DFT results

Q: What does r2SCAN meta-GGA give for trigonal AlSiCN [P3m1]?
A: The lattice mismatch strain on Si(111) (best symmetry-preserving match) is 7.9 %, the minimum matching area on Si(111) within 2% lattice mismatch is 154 Å², the lattice mismatch strain with Si(111) for the best simple match that retains symmetry is 24.6 % and the in-plane strain for the best simple epitaxial match to the silicon (111) substrate is 24.6 %.